Computed values

crystal, symmetry, system, theory, remark, result
olivine Mg₂SiO₄, -, "chlorine replacing oxygen, Wyckoff position 8d at (0.16, 0.53, 0.28)", HSE06 hybrid DFT, -, trap level E_t − E_v (+/-) 5.51 eV; trap depth E_c − E_t (+/-) 1.18 eV
CdGeP₂ chalcopyrite, -, antisite germanium on the cadmium sublattice, DD-RSH-CAM, -, trap level E_t − E_v (2+/+) 0.84 eV; trap depth E_c − E_t (2+/+) 0.87 eV; trap level E_t − E_v (+/0) 1.04 eV; trap depth E_c − E_t (+/0) 0.66 eV
rhombohedral Sr₇Hf(BO₃)₆, "R-3, no. 148", "lithium replacing strontium, Wyckoff position 18f (0.04, 0.46, 0.32)", r²SCAN with HSE06 band edges, further charges may be stable, trap level E_t − E_v (0/-) 1.76 eV; trap depth E_c − E_t (0/-) 4.37 eV
tetragonal YNbO₄, "I4₁/a, no. 88", cobalt replacing niobium, r²SCAN with HSE06 band edges, further charges may be stable, trap level E_t − E_v (-/2-) 2.57 eV; trap depth E_c − E_t (-/2-) 2.89 eV; trap level E_t − E_v (2-/3-) 3.26 eV; trap depth E_c − E_t (2-/3-) 2.20 eV
celestine (SrSO4), Pnma, "C on O's site, site 4c at 0.41 0.25 0.91", DD-RSH-CAM, -, trap level E_t − E_v (2+/0) 4.89 eV; trap depth E_c − E_t (2+/0) 5.79 eV; trap level E_t − E_v (0/-) 6.11 eV; trap depth E_c − E_t (0/-) 4.57 eV; trap level E_t − E_v (-/2-) 6.72 eV; trap depth E_c − E_t (-/2-) 3.95 eV
okayamalite (Ca₂SiB₂O₇), -, "fluorine replacing oxygen, at (0.36, 0.86, 0.75) on a 4e lattice site", r²SCAN with HSE06 band edges, -, trap level E_t − E_v (+/-) 6.07 eV; trap depth E_c − E_t (+/-) 1.65 eV
Mg4ZnO5, C2/m, "O vacancy, site 4i at 0.4 0 0.1", HSE06 hybrid DFT, further charges may be stable, trap level E_t − E_v (2+/+) 2.48 eV; trap depth E_c − E_t (2+/+) 2.92 eV; trap level E_t − E_v (+/0) 2.98 eV; trap depth E_c − E_t (+/0) 2.42 eV
"melt-quenched amorphous silicon-nitrogen-oxygen (36.4 at.% Si, 18.2 at.% N and 45.5 at.% O)", -, "hydrogen at an interstitial site, site average", HSE06 hybrid DFT, this method failed its lab check in oxides; a learned potential made the glass; HSE06 spreads holes too much in silica, trap level E_t − E_v (+/-) 2.98 eV; trap depth E_c − E_t (+/-) 2.47 eV